DFT results

At the PBEsol level, SrSnF<sub>6</sub> (space group Fm-3m) shows a volume of 20.9 Å³/atom.
According to HSE06, the La–Y complex (La<sub>Zr</sub>–Y<sub>Zr</sub>) in monoclinic zirconia (remark: the host may rearrange around La_Zr–Y_Zr(+2); the host may rearrange around La_Zr(+1); the host may rearrange around Y_Zr(+1)) has an association energy for (La<sub>Zr</sub>-Y<sub>Zr</sub>)<sup>••</sup> from La<sub>Zr</sub><sup>•</sup> + Y<sub>Zr</sub><sup>•</sup> (> 0 is attractive) of 0.99 eV.
According to r2SCAN, KGeBS<sub>4</sub> (space group P2<sub>1</sub>) has a computed E<sub>g</sub> of 2.52 eV.
At the r2SCAN level, Yb<sub>2</sub>CN<sub>2</sub>Cl<sub>2</sub> (space group C2/m) shows an E<sub>f</sub> of -1.99 eV/atom.
According to r2SCAN+rVV10, single-layer InSe/Nb(110) (remark: the sheet didn't stay whole) has an energy per unit area to separate the interface into unrelaxed slabs of 3.875 J m⁻², an equilibrium interlayer distance d<sub>eq</sub> of 1.986 angstrom, a WF of the contact of 4.724 eV and a change in E<sub>vac</sub> after adding the 2D layer of 0.526 eV.
According to GFN1-xTB (tight binding), Si<sub>3</sub>Ge<sub>2</sub>Sn (space group I-4m2) (-2.4% uniaxial strain along [001]) has a lowest zone-centre optic mode frequency (negative when imaginary) of 48.37 1/cm.
At the r2SCAN+U level, a random alloy of LaNi0.75Fe0.25O3 (space group R-3c) (remark: One of its two starts of the spins gave no result, and may have been far lower, so its energies are only upper limits) shows an average Ni–O nearest-neighbor distance of 1.96 angstrom and an average Fe–O nearest-neighbor distance of 1.95 angstrom.
At the PET-OMat-S (machine-learned potential) level, MnFe<sub>2</sub>PtNi<sub>2</sub> (space group P2/m) shows an E<sub>f</sub> of -0.10 eV/atom.
According to r2SCAN + SOC, electrons in Ca2Nb2O7 (space group Fd-3m) has a maximum PF/τ at 300 K with a Seebeck coefficient of at least 100 μV/K in magnitude of 6.2 ×10¹⁰ W/(m K² s).
According to r2SCAN+D3(BJ), Sb2STe2 (space group Cm) has a volume of 30.2 Å³/atom.
According to r2SCAN, CuMgRhF6 (space group P42nm) has a single-crystal elastic constant C11 of 118 GPa, a single-crystal elastic constant C12 of 95.1 GPa, a single-crystal elastic constant C13 of 92.2 GPa, a single-crystal elastic constant C33 of 166 GPa, a single-crystal elastic constant C44 of 25.7 GPa and a single-crystal elastic constant C66 of 69.6 GPa.
At the r2SCAN+rVV10 level, La6SiAs2S3 (space group C2/m) shows a bare intraband plasma frequency ħω_p of 3.58 eV, a smallest principal value of unscreened ħω_p of 3.49 eV, an energy of the lowest plasmon mode of 11.94 eV, a fraction of incident sunlight absorbed by an opaque specimen of 66 %, a VLT (10 nm film) of 58 % and a width of the photon-energy range with hyperbolic dispersion of 0.00 eV.
At the r2SCAN level, La<sub>3</sub>Pt<sub>7</sub>Cu<sub>2</sub> (space group R-3m) shows a bare intraband plasma frequency ħω_p of 2.87 eV, a smallest principal value of unscreened ħω_p of 2.74 eV, an energy of the lowest plasmon mode of 12.57 eV, a −ε<sub>1</sub>/ε<sub>2</sub> at 633 nm of 0.08, a fraction of incident sunlight absorbed by an opaque specimen of 40 % and a VLT (10 nm film) of 21 %.
According to PBEsol, Mg<sub>2</sub>Zn<sub>2</sub>SSe<sub>3</sub> (space group P-42<sub>1</sub>m) has a median of the optical transition energies of 5.694 eV.
At the r2SCAN+U level, Ni(NO3)2 (space group Pa-3) (temperature: 300) (remark: without scattering by spins) shows a largest eigenvalue of κ<sub>lat</sub> (r2SCAN+U, phonon BTE, T = 300 K) of 2.03 W m-1 K-1, a r2SCAN+U BTE mean phonon thermal conductivity at 300 K neglecting phonon-isotope scattering of 2.04 W m-1 K-1, a r2SCAN+U phonon thermal conductivity in the a direction at 300 K from Boltzmann transport theory of 2.03 W m-1 K-1, a κ<sub>lat</sub>,b (300 K, BTE, r²SCAN+U) of 2.03 W m-1 K-1 and a κ<sub>ph</sub> ∥ c (300 K, BTE, r2SCAN with Hubbard U) of 2.03 W m-1 K-1.
At the r2SCAN level, the (111) surface of Ti7Ni3 (space group P4/mmm) (no spin) shows an E<sub>surf</sub> of 2.10 J m⁻².
According to r2SCAN + SOC, YIr2O6 (space group P-31m) has an Ir orbital moment for magnetization along the c axis of 0.158 μB and an Ir orbital moment for magnetization along [1 −1 0] of 0.211 μB.
According to r2SCAN + SOC, Sr<sub>2</sub>Sb<sub>2</sub>O<sub>5</sub> (space group Pnma) has a spin splitting ΔE<sub>VB</sub> of 0.00 meV, an α (VB spin splitting) of 0.00 eV Å, a conduction-band spin splitting of 0.00 meV and a conduction band spin splitting parameter α<sub>c</sub> of 0.00 eV Å.
According to HSE06, Tl<sub>3</sub>PaPu<sub>2</sub>S<sub>6</sub> (space group C2/m) has a computed minimum direct band gap of 0.88 eV.
According to r2SCAN-L, the Nb-V-Pt-Zn compound NbVPt3Zn (space group I4/mmm, no. 139) has an E<sub>f</sub> of -0.58 eV/atom.
At the r2SCAN level, AgCrHfS<sub>4</sub> (space group Cm) shows a single-crystal elastic constant C11 of 52.4 GPa, a single-crystal elastic constant C12 of 25.9 GPa, a single-crystal elastic constant C13 of 51.4 GPa, a single-crystal elastic constant C22 of 141 GPa, a single-crystal elastic constant C23 of 40.4 GPa and a single-crystal elastic constant C33 of 104 GPa.
At the EAM (force field) level, Ti<sub>2</sub>AgAl<sub>3</sub> (space group Cmmm) (+1.5% biaxial strain in the (010) plane, other dimensions held) (remark: doubtful: it relaxed to a cell whose proportions differ from the given one's by over 8%) shows a lowest zone-centre optic mode frequency (negative when imaginary) of 91.04 1/cm.
At the PBEsol level, Ca<sub>2</sub>Rh<sub>3</sub>Zn (space group R-3m) shows a volume of 17.3 Å³/atom.
According to r2SCAN, K<sub>2</sub>PdO<sub>2</sub> (space group Immm) has an average on-site IFC (K) of 53 N/m, an average on-site IFC (Pd) of 317 N/m and an average on-site IFC (O) of 152 N/m.
According to r2SCAN+U, Cs<sub>4</sub>Fe<sub>2</sub>O<sub>5</sub> (space group C2/c) has an energy above the convex hull of 0.0 meV per atom and a crystal density of 4.83 g/cm3.
According to LDA, Mg<sub>2</sub>PH (space group R-3m) has an E<sub>f</sub> of -0.32 eV/atom.
According to HSE06, CaPtAu<sub>2</sub> (space group P4/mmm) has a computed energy gap including spin-orbit interaction of 0.00 eV.
At the r2SCAN+rVV10 level, C7H4CuNS2 (space group I-4) shows an average electron effective mass of 6.90 m_0.
At the r2SCAN level, RuRh3Al4 (space group Pmmm) shows an electron-phonon coupling constant λ of 0.064 and an electronic mean free path at T = 300 K of 66.30 nm.
According to r2SCAN, CaHf<sub>2</sub>Zr<sub>3</sub>N<sub>6</sub> (space group C2/m) (remark: metallic, and in good metals electrons carry most of the heat) has a K/G of 1.41, a compressional wave velocity of 7.37 km/s, a v<sub>t</sub> of 4.45 km/s, an average sound velocity of 4.92 km/s, a Debye temperature T<sub>D</sub> of 637 K and a minimum lattice contribution to the thermal conductivity of 1.7 W m-1 K-1.
According to r2SCAN, VMnIr<sub>6</sub> (space group P4/mmm) has a volume dependence of the magnetic moment, ∂ln m/∂ln V of 1.17 and a bulk modulus of 314 GPa.
At the r2SCAN+U level, MgCd<sub>2</sub>NpO<sub>6</sub> (space group P2<sub>1</sub>/c) shows a saturation magnetization of 0.095 T.